{"formula": "PdTe2", "sg": "P-3m1", "xc": "r2SCAN", "phonon energy at 50% accumulation of the 77 K electrical resistivity [meV]": 9.6}
{"formula": "Ti5Ge3", "sg": "P63/mcm", "xc": "r2SCAN", "phonon energy at 50% accumulation of the 77 K electrical resistivity [meV]": 17}
{"formula": "LaRhAl₄Si₂", "sg": "P4/mmm", "xc": "r2SCAN", "phonon energy at 50% accumulation of the 77 K electrical resistivity [meV]": 13}
{"formula": "Ti5Si3O", "sg": "P63/mcm", "xc": "r2SCAN", "phonon energy at 50% accumulation of the 77 K electrical resistivity [meV]": 22}
{"formula": "Hf₃C₂N", "sg": "Immm", "xc": "PBEsol + spin-orbit coupling", "phonon energy at 50% accumulation of the 77 K electrical resistivity [meV]": 18}
{"formula": "Mg₂Zr₃Pd₃", "sg": "P6₃/mcm", "xc": "r2SCAN", "phonon energy at 50% accumulation of the 77 K electrical resistivity [meV]": 12}
{"formula": "ε-nickel nitride", "xc": "r2SCAN", "phonon energy at 50% accumulation of the 77 K electrical resistivity [meV]": 17}
{"formula": "TiPt8", "sg": "I4/mmm", "xc": "r2SCAN", "phonon energy at 50% accumulation of the 77 K electrical resistivity [meV]": 12}
{"formula": "ScSi₂ (scandium disilicide)", "sg": "I4₁/amd", "xc": "r2SCAN", "phonon energy at 50% accumulation of the 77 K electrical resistivity [meV]": 23}
{"formula": "La₂NiPtP₂", "sg": "P6̄m2", "xc": "r2SCAN", "phonon energy at 50% accumulation of the 77 K electrical resistivity [meV]": 12}
{"formula": "SrIr₂Ge₂", "sg": "I4/mmm", "xc": "PBEsol + spin-orbit coupling", "phonon energy at 50% accumulation of the 77 K electrical resistivity [meV]": 11}
{"formula": "BaPd", "sg": "Cmcm", "xc": "r2SCAN", "phonon energy at 50% accumulation of the 77 K electrical resistivity [meV]": 7.1}
{"formula": "Y₂MgCu₂", "sg": "P4/mbm", "xc": "r2SCAN", "phonon energy at 50% accumulation of the 77 K electrical resistivity [meV]": 11}